CrRh3 (Pm-3m, no. 221) by DFT-r2SCAN → D_calc 11.05 g/cm^3, ΔE vs. competing phases -27 meV/atom, E_coh 5.11 eV atom⁻¹, density of states at the Fermi energy 0.95 per eV per atom
FeMn3 (Cmcm, no. 63) by DFT-r2SCAN → D_calc 6.99 g/cm^3
amorphous HfO2–La2O3–SrO–Al2O3 (40 mol% HfO2, 15.5 mol% La2O3, 31 mol% SrO, 13.5 mol% Al2O3) by r²SCAN+rVV10 (remark: a learned potential made the glass) → material density 6.179 g/cm^3, Young's modulus 82.935 GPa, average cation coordination 5.904, avg. bond length 2.276 Å, energy of formation -3.533 eV atom⁻¹
amorphous 55.4SiO2·44.6CaO by r²SCAN+rVV10 (remark: a learned potential made the glass) → material density 2.77 g/cm^3
tetragonal F2Pd by DFT-r2SCAN (remark: doubtful: a missing or small moment may come from starting with too little spin, or none) → D_calc 5.932 g/cm^3, nearest-neighbor distance averaged over all atoms 2.035 Å, a 4.759 Å, unit-cell parameter c 3.570 Å, average distance from the Pd site to its 6 nearest neighbors 2.162 Å [experiment: density = 5.76 g/cm³ (tetragonal, 298 K), a = 4.93, c = 3.38 Å (rutile)]
Y3Ir2Si3 (Cmcm) by DFT-r2SCAN → D_calc 8.03 g/cm^3, ΔE vs. competing phases 9 meV/atom, E_coh 6.15 eV atom⁻¹, density of states at the Fermi energy 0.45 per eV per atom
CoN5Ti2W (P1, no. 1) by DFT-r2SCAN → D_calc 7.10 g/cm^3, E_coh 6.04 eV atom⁻¹, density of states at the Fermi energy 0.06 per eV per atom
amorphous W74B26 (at.%) by DFT-r2SCAN (remark: a learned potential made the glass) → material density 16.9 g/cm^3